MoPt2Al (P4/mmm) by MACE-MPA-0 (machine-learned potential) => formation energy per atom -0.6 eV atom⁻¹